Calculations on rock salt niobium carbide with DFT-r2SCAN yield a cell volume of 90.02 Å³ and a number of formula units Z of 4. Calculations on Li2NbAsO6 [R3] with SevenNet-l3i5 (machine-learned potential) yield a cell volume (hexagonal axes, 30 atoms) of 323.8 Å³. With HSEsol, we obtain for OsGe2 [C2/m] a cell volume of 182.2 Å³ and a number of atoms in the cell of 12. Calculations on CsP2 [P21/m] with DFT-PBEsol yield a cell volume (6 atoms) of 213.3 Å³.